DFT results

According to LDA, LiAlS2 [P-4m2] (remark: doubtful) has a directionally averaged hole effective mass (harmonic mean) of 1.145 m₀.
According to TASK, Pb4ZnS4Se [R3m] has a directionally averaged hole effective mass (harmonic mean) of 0.511 m₀.
At the LDA level, Cs4H2FBr [Pmmm] (remark: doubtful) shows a directionally averaged hole effective mass (harmonic mean) of 0.654 m₀.
According to rev-vdW-DF2, CaThI6 [C2/m] has a directionally averaged hole effective mass (harmonic mean) of 1.236 m₀.
According to LDA, FrNa2TaO4 [I-42m] (remark: doubtful) has a directionally averaged hole effective mass (harmonic mean) of 1.534 m₀.
At the r²SCAN level, RbAgF2 [R-3m] (remark: doubtful) shows a directionally averaged hole effective mass (harmonic mean) of 4.383 m₀.
According to WC, Mg2LuSbO6 [R3] (lattice fixed to that of Mg2ScSbO6) has a directionally averaged hole effective mass (harmonic mean) of 2.781 m₀.
At the TASK level, CsInSnF6 [P312] (remark: doubtful) shows a directionally averaged hole effective mass (harmonic mean) of 5.797 m₀.
According to PBEsol, LiAgS [F-43m] (remark: doubtful: the gap is so narrow that the bands may be inverted) has a directionally averaged hole effective mass (harmonic mean) of 0.140 m₀.
According to PBEsol, CaPb2Te3 [Immm] has a directionally averaged hole effective mass (harmonic mean) of 0.154 m₀.
At the LDA level, Al4GaAs5 [I-4] shows a directionally averaged hole effective mass (harmonic mean) of 0.193 m₀.
At the r2SCAN+D3(BJ) level, Ga2BPAs2 [Imm2] (+3% biaxial (001) strain at constant perpendicular cell length) shows a directionally averaged hole effective mass (harmonic mean) of 0.172 m₀, an E(ε) − E(0) of 21.29 meV/atom and a mean in-plane stress (negative in compression) of 5.792 GPa.